{"compound": "La2Rh4AgSn3", "space_group": "P-4m2", "method": "DFT-r2SCAN", "plasma frequency [eV]": 3.39, "root mean square (RMS) electron velocity on the Fermi surface [×10⁵ m/s]": 4.40, "resistivity–mean free path product (ρλ) [×10⁻¹⁶ Ω m²]": 19.8, "minimum unscreened plasma frequency [eV]": 2.66, "highest plasma frequency ωp in any direction [eV]": 3.71, "ρλ product along the best axis [×10⁻¹⁶ Ω m²]": 16.4}